DFT results

Ga$_{2}$AlN$_{2}$P (Imm2), (100) plane strained biaxially by +1.5%, remaining dimensions unchanged by PBEsol => calculated band gap E$_{g}$ 0.00 eV
CdSnCl$_{6}$ (R-3) by r2SCAN => median of the energy distribution of optical transitions 8.519 eV